{"compound": "LuMgFe8B2", "space_group": "P6/mmm, no. 191", "method": "DFT (r2SCAN)", "modulus of rigidity (G) [GPa]": 78, "Young's modulus E [GPa]": 199}
{"compound": "AgCuAl2Se4", "space_group": "I-42m, no. 121", "system": "holes", "method": "r²SCAN with spin–orbit coupling", "remark": "The undoped crystal's own electrons and holes change the coefficient by 10 μV/K or more up to 10¹⁸ per cm³ at 900 K, and the second set's often at heavier doping and lower temperature too. Those values hang on the gap, and on giving electrons and holes the same relaxation time. r2SCAN usually makes a gap too narrow. HSE06 gives these bands a gap of 1.68 eV", "Seebeck coefficient at 900 K and a carrier concentration of 1e+18 cm⁻³ [μV K⁻¹]": 690, "Seebeck coefficient at 900 K and a carrier concentration of 1e+19 cm⁻³ [μV K⁻¹]": 553, "Seebeck coefficient at 900 K and a carrier concentration of 1e+20 cm⁻³ [μV K⁻¹]": 358, "Seebeck coefficient at 900 K and a carrier concentration of 1e+21 cm⁻³ [μV K⁻¹]": 179}
{"compound": "ZnIn2SiN4", "space_group": "I-42m, no. 121", "system": "on the lattice of ZnIn2GeN4", "method": "DFT-PBEsol", "lowest zone-center optical phonon frequency (negative if imaginary) [cm-1]": 136.5}
{"compound": "HgAl2S4", "space_group": "I-4, no. 82", "system": "at 600 K", "method": "DFT (r2SCAN)", "lattice thermal conductivity [W/mK]": 1.2, "lattice thermal conductivity κ_pure of isotopically pure material [W/mK]": 1.2, "lattice thermal conductivity at a crystallite size of 100 nm [W/mK]": 0.93, "thermal diffusivity of the lattice [mm²/s]": 0.68, "constant-volume heat capacity [MJ/(m³ K)]": 1.75, "specific-heat-weighted anharmonic phonon linewidth in percent of frequency": 5.1}
{"compound": "hafnium oxide (010) [Pbca]/4H silicon carbide (11-20) stack", "method": "r²SCAN+rVV10", "work of separation (WoS) [J m-2]": 4.31, "minimum atom–atom distance between film and substrate [Å]": 1.66, "interface dipole [eV]": -0.27}
{"compound": "Y4NiBi", "space_group": "P21/m", "method": "DFT (r2SCAN)", "nickel site moment [Bohr magnetons]": -0.03}
{"compound": "GeAs4Se8", "space_group": "F-43m, no. 216", "system": "As/Ge site exchange, charge: 0", "method": "r²SCAN+rVV10", "swap energy ΔE_swap for two nearby atoms [eV]": 0.86}
{"compound": "amorphous Si0.65Mg0.35O0.567N0.722", "method": "r²SCAN+rVV10", "remark": "a learned potential made the glass", "specific heat capacity in the harmonic approximation at 500 K [kJ/(kg K)]": 0.998, "specific heat capacity in the harmonic approximation at 600 K [kJ/(kg K)]": 1.06}
{"compound": "Y4ZrP5", "space_group": "I4/mmm, no. 139", "method": "DFT (r2SCAN)", "Y 4d PDOS at E_F (states/eV/Y atom)": 0.18, "Zr 4d PDOS at E_F (states/eV/Zr atom)": 0.63, "P 3p PDOS at E_F (states/eV/P atom)": 0.077}
{"compound": "NdZnSbO", "space_group": "P4/nmm", "method": "DFT (r2SCAN)", "second-order elastic constant C11 [GPa]": 160, "second-order elastic constant C12 [GPa]": 32.1, "second-order elastic constant C13 [GPa]": 41.0, "second-order elastic constant C33 [GPa]": 94.1, "second-order elastic constant C44 [GPa]": 16.1, "second-order elastic constant C66 [GPa]": 32.6}
{"compound": "Sc3Ir2Cu", "space_group": "P4/mmm", "system": "193Ir Mössbauer spectrum", "method": "DFT (r2SCAN)", "isomer shift at Ir nuclei with respect to a metallic Ir absorber [mm/s]": 1.33}
{"compound": "RbAg2FeF8", "space_group": "P-1, no. 2", "method": "r²SCAN+U", "energy above hull (E_hull) [meV/atom]": 69, "crystallographic density D_x [g/cc]": 4.46}
{"compound": "CrNi6Sb", "space_group": "P4/mmm", "method": "DFT (r2SCAN)", "logarithmic derivative of the magnetic moment with respect to volume": 1.45, "bulk modulus [GPa]": 193}
{"compound": "Hf2Zr2RuRh3", "space_group": "Amm2, no. 38", "system": "1 + 1 superlattice", "method": "r²SCAN+D3(BJ)", "average DOS within approximately ±0.4 eV of the Fermi level [states/eV per atom]": 0.426}
{"compound": "strontium titanate (110) [Pm-3m] deposited on thallium iodide (001) [Cmcm]", "method": "r²SCAN+rVV10 with HSE06 band edges", "valence band offset of SrTiO3 with respect to TlI [eV]": -1.37, "conduction band offset of SrTiO3 with respect to TlI [eV]": -0.285}
{"compound": "Ca7IrN6", "space_group": "Ibam, no. 72", "method": "DFT (r2SCAN)", "Curie–Weiss temperature [K]": -366}